rhombohedral MoB$_2$(10$\bar{1}$4)/rhombohedral KLaO$_2$(10$\bar{1}$4) stack; r²SCAN+rVV10 (remark: this method failed a lab check: work of separation); work of separation: 1.20 J/m²